Calculated properties

When Mg4PdAg2 [R-3m] is calculated with r2SCAN, the elastic constant (C11) is 104 GPa, the elastic constant (C12) is 50.6 GPa, the elastic constant (C13) is 42.0 GPa, the elastic constant (C33) is 97.2 GPa, the elastic constant (C44) is 29.0 GPa and the elastic constant (C14) is -1.3 GPa.

When As<sub>2</sub>CoLaNi [I-4m2] is calculated with r2SCAN, the calculated band gap is 0.0 eV.